Simulation summary

Within DFT-r2SCAN, Sn5HgSe6 (No. 12) is found to have an average distance from the Hg site to its 6 nearest neighbors of 3.000 Å.